{"compound": "HgPbZnCdS4", "space_group": "Cm", "method": "DFT-r2SCAN", "unit cell volume [Å³]": 406.5, "number of atoms in the cell": 16}